Simulation summary

Lu2TeS2 [No. 71], temperature: 300 by Boltzmann equation in PET-MAD, on a structure that the potential relaxed and DFT didn't -> average κ_L at 300 K (MLIP, BTE) 3.90 W/m-K, BTE-calculated κ_latt in the direction of easiest heat flow at 300 K (ML interatomic potential) 5.67 W/m-K, lowest directional lattice thermal conductivity at 300 K from the Boltzmann transport equation with a machine-learning interatomic potential 2.08 W/m-K, highest-to-lowest directional ratio of lattice thermal conductivity κ_l at 300 K obtained by solving the BTE with a machine learning potential (MLP) 2.72, average isotopically pure lattice thermal conductivity at 300 K (BTE, machine-learning potential) 3.94 W/m-K, mean frequency-normalised phonon linewidth at 300 K from MLIP-based Boltzmann transport 2.75 %